With DFT-r2SCAN, we obtain for monoclinic MgPb2SnTe2S2 (P2/m, No. 10) a unit cell volume of 226.6 Å³, a number of formula units Z of 1 and a volume per atom of 28.33 Å³.
Calculations on tetragonal GdReO4I2 (I-4m2, No. 119) with r²SCAN+rVV10 yield a volume of the conventional unit cell of 393.9 Å³ and a number of atoms in the cell of 16.
Calculations on cubic AgPF6 (Fm-3m, No. 225) with PET-MAD-S 1.6 (machine-learned potential) yield a cell volume (32 atoms) of 538.3 Å³.
Calculations on ErRhS3 (Pnma) with DFT-r2SCAN yield a unit cell volume (20 atoms) of 357.2 Å³.
Calculations on cubic MnFe3 intermetallic (Pm-3m, No. 221) with DFT-PBEsol (remark: doubtful) yield a cell volume of 39.87 Å³, a number of atoms in the cell of 4 and a volume per atom of 9.968 Å³.
Calculations on tetragonal NbAg3 intermetallic (P4/nmm, No. 129) with DFT (LDA) yield a volume of the unit cell (8 atoms) of 130.4 Å³ and a volume per atom of 16.30 Å³.
With DFT-r2SCAN, we obtain for orthorhombic zinc manganese fluoride (ZnMn2F6) (Pbcn, No. 60) a conventional cell volume of 442.1 Å³ and a number of formula units Z of 4.
With PET-OMAD-S (machine-learned potential), we obtain for monoclinic sodium silver bismuth sulfide (Na2AgBiS4) (P2, No. 3) a cell volume (16 atoms) of 344.6 Å³.
Calculations on orthorhombic Sn3GeO8 (Immm, No. 71) with DFT-PBEsol yield a conventional cell volume of 276.3 Å³ and a number of atoms in the cell of 24.
Calculations on trigonal Rb3Sb2Br9 (P-3m1, No. 164) with DFT-HSE06 yield a cell volume (Z = 1) of 538.4 Å³.
With DFT-PBEsol, we obtain for hexagonal Ti6AlSiC4 (P-6m2, No. 187) a unit cell volume (Z = 1) of 145.1 Å³.
Calculations on tetragonal copper indium gallium selenide (Cu2InGaSe4) (I-4, No. 82) with DFT (LDA) yield a unit cell volume (16 atoms) of 357.7 Å³.
Calculations on Hg2Ge2N3Cl3 (R3) with DFT-PBEsol yield a unit cell volume (hexagonal axes, Z = 3) of 511.3 Å³.
With PBEsol+D3, we obtain for KGeAs (P3m1) a unit cell volume of 78.29 Å³ and a number of atoms in the cell of 3.
Calculations on trigonal Cd2SeTe (P3m1, No. 156) with DFT (LDA) yield a cell volume of 122.0 Å³ and a number of formula units Z of 1.
With DFT-PBE, we obtain for rhombohedral magnesium vanadium tungsten boride (MgVWB6) (R3m, No. 160) a cell volume V (hexagonal axes) of 230.9 Å³ and a number of atoms in the cell of 27.
With DFT-HSE06, we obtain for cubic TiSiO4 (F-43m, No. 216) a unit cell volume of 487.3 Å³, a number of atoms in the cell of 24 and a volume per atom of 20.30 Å³.
With DFT-r2SCAN, we obtain for monoclinic yttrium iridium oxide (Y5Ir2O12) (C2/m, No. 12) a unit-cell volume (38 atoms) of 502.7 Å³ and a volume per atom of 13.23 Å³.
With MACE-MPA-0 (machine-learned potential), we obtain for monoclinic sodium thallium indium iodide (Na2TlInI4) (P2/m, No. 10) a unit-cell volume of 317.7 Å³ and a number of atoms in the cell of 8.
Calculations on orthorhombic lithium zinc indium telluride (LiZn2InTe4) (Pmn2_1, No. 31) with DFT-HSE06 yield a unit cell volume of 495.2 Å³, a number of formula units Z of 2 and a volume per atom of 30.95 Å³.
Calculations on monoclinic tungsten platinum silicide (W2PtSi3) (Cm, No. 8) with DFT-PBEsol yield a volume of the conventional unit cell (12 atoms) of 169.3 Å³.
With DFT-r2SCAN, we obtain for tetragonal NaLiSeO4 (I-4, No. 82) a unit-cell volume of 205.7 Å³ and a number of atoms in the cell of 14.
Calculations on tetragonal potassium cobalt selenide (KCo2Se2) (I4/mmm, No. 139) with MS-PBEl (remark: doubtful: it relaxed to a cell whose proportions differ from the given one's by over 8%) yield a unit cell volume of 215.3 Å³ and a number of formula units Z of 2.
With r²SCAN+rVV10, we obtain for trigonal magnesium aluminum selenide (Mg2Al2Se5) (P-3m1, No. 164) a unit cell volume (9 atoms) of 208.3 Å³.
Calculations on rhombohedral titanium niobium tungsten carbide (TiNb2WC4) (R3m, No. 160) with DFT-HSE06 yield a unit cell volume (hexagonal axes, Z = 3) of 253.2 Å³ and a volume per atom of 10.55 Å³.
With BEEF-vdW, we obtain for YHfZr (P3m1) a unit cell volume (Z = 1) of 76.13 Å³.
Calculations on hexagonal KSn2AsBr2 (P-6m2, No. 187) with DFT-PBEsol yield a unit cell volume (6 atoms) of 180.6 Å³.
Calculations on triclinic gold scandium oxide (AuScO) (P-1, No. 2) with DFT-r2SCAN yield a unit cell volume (Z = 24) of 1070 Å³.
With GFN1-xTB (tight binding), we obtain for tetragonal GeSi5N8 (I-4, No. 82) a volume of the unit cell of 298.2 Å³ and a number of formula units Z of 2.
With rev-vdW-DF2, we obtain for hexagonal copper selenide (CuSe2) (P6_3/mmc, No. 194) a unit cell volume (6 atoms) of 128.3 Å³.
With r²SCAN+D3(BJ), we obtain for orthorhombic indium gallium aluminum phosphide (InGaAlP3) (Cmc2_1, No. 36) a cell volume V of 521.9 Å³ and a number of formula units Z of 4.
Calculations on rhombohedral Cd6PbS3Te4 (R3m, No. 160) with DFT-PBEsol yield a volume of the unit cell (hexagonal axes, 42 atoms) of 1307 Å³.